Computed values

[r2SCAN+U+rVV10] TlAgMnBr6 (#149): field gradient Vzz (Tl) = 0.37 ×10²¹ V/m², field gradient's asymmetry (Tl) = 0.06, field gradient Vzz (Ag) = -0.77 ×10²¹ V/m², field gradient's asymmetry (Ag) = 0.02, field gradient Vzz (Mn) = -0.47 ×10²¹ V/m², field gradient's asymmetry (Mn) = 0.04
[DFT-r2SCAN] Y2Pt2In (#65): nearest neighbours (Pt–In) = 2.76 Å, nearest neighbours (Y–Pt) = 2.88 Å
[DFT-r2SCAN] Ba2Cu2AlF12 (#2): elastic constant (C11) = 103 GPa, elastic constant (C12) = 52.8 GPa, elastic constant (C13) = 46.5 GPa, elastic constant (C22) = 120 GPa, elastic constant (C23) = 51.7 GPa, elastic constant (C33) = 81.4 GPa
[r2SCAN+rVV10] Tl3CrS3 (#11): mean spins with what they induce (Cr) = 3 μB